{"formula": "IrPt3Pb4", "sg": "P21/m", "xc": "DFT (r2SCAN)", "unit cell volume [Å³]": 351.0, "number of formula units Z": 2}